Calculated properties

NiPdZn2 (P4/mmm) by r2SCAN => magnitude of e²qQ/h at the Pd site 82.6 MHz, highest Pd NQR frequency 24.8 MHz, EFG tensor eigenvalue Vzz for Zn -1.32 ×10²¹ V/m², η of the EFG at Zn 0.00, magnitude of e²qQ/h at the Zn site 3.91 MHz, highest Zn NQR frequency 1.17 MHz